Computed values

Ti5NbZn2 (I4/mmm) by r2SCAN meta-GGA → energy above the convex hull 51 meV atom⁻¹, cohesive energy 4.18 eV per atom, electronic density of states at the Fermi level N(EF) 1.09 per eV per atom, Sommerfeld parameter γ from the bare DOS at EF 20.56 mJ/(mol K²), mass density 5.83 g/cm3
melt-quenched amorphous indium-arsenic-tellurium (20 at.% In, 8 at.% As and 72 at.% Te) by r2SCAN+rVV10 (remark: a learned potential made the glass) → S_vib at T = 300 K 5.94 k_B per atom, vibrational zero-point energy 17.9 meV atom⁻¹